Computed values

| Compound | Symmetry | Method | Result |
|---|---|---|---|
| Sr4InGa2 | R-3m | r2SCAN meta-GGA | distance to the convex hull 107 meV per atom; cohesive energy per atom 2.55 eV atom⁻¹; DOS at the Fermi level 0.47 per eV per atom; bare electronic specific heat coefficient γ 7.70 mJ/(mol K²); volumetric mass density 4.12 g/cm^3 |
| Ba2CuIO6 | I4/mmm | r2SCAN meta-GGA | distance to the convex hull 62 meV per atom; cohesive energy per atom 4.31 eV atom⁻¹; DOS at the Fermi level 0.13 per eV per atom; bare electronic specific heat coefficient γ 3.0 mJ/(mol K²); volumetric mass density 6.72 g/cm^3; formation energy per atom including spin-orbit coupling -1.670 eV atom⁻¹ |
| Y4SnSbTe2 | P2/m | r2SCAN+rVV10 | distance to the convex hull 1 meV per atom; cohesive energy per atom 5.01 eV atom⁻¹; DOS at the Fermi level 0.25 per eV per atom; bare electronic specific heat coefficient γ 4.72 mJ/(mol K²); volumetric mass density 5.98 g/cm^3; formation energy per atom including spin-orbit coupling -1.423 eV atom⁻¹ |
| ZrTaNi | Fmmm | r2SCAN meta-GGA | distance to the convex hull 51 meV per atom; cohesive energy per atom 6.36 eV atom⁻¹; DOS at the Fermi level 0.77 per eV per atom; bare electronic specific heat coefficient γ 5.43 mJ/(mol K²); volumetric mass density 11 g/cm^3; formation energy per atom including spin-orbit coupling -0.261 eV atom⁻¹ |
| Y3ScAg4 | P4/mmm | r2SCAN meta-GGA | distance to the convex hull 8 meV per atom; cohesive energy per atom 3.78 eV atom⁻¹; DOS at the Fermi level 0.59 per eV per atom; bare electronic specific heat coefficient γ 11.20 mJ/(mol K²); volumetric mass density 6.76 g/cm^3 |
| Sc4IrPt2Zn | R-3m | r2SCAN meta-GGA | distance to the convex hull 10 meV per atom; cohesive energy per atom 5.56 eV atom⁻¹; DOS at the Fermi level 0.50 per eV per atom; bare electronic specific heat coefficient γ 9.44 mJ/(mol K²); volumetric mass density 9.79 g/cm^3; formation energy per atom including spin-orbit coupling -1.043 eV atom⁻¹ |
| V3SiN | Cmcm | r2SCAN meta-GGA | distance to the convex hull 31 meV per atom; cohesive energy per atom 5.60 eV atom⁻¹; DOS at the Fermi level 0.54 per eV per atom; bare electronic specific heat coefficient γ 6.40 mJ/(mol K²); volumetric mass density 5.76 g/cm^3 |
| CrCoP2 | Pmn21 | r2SCAN meta-GGA | distance to the convex hull 47 meV per atom; cohesive energy per atom 4.24 eV atom⁻¹; DOS at the Fermi level 0.35 per eV per atom; bare electronic specific heat coefficient γ 3.32 mJ/(mol K²); volumetric mass density 5.81 g/cm^3 |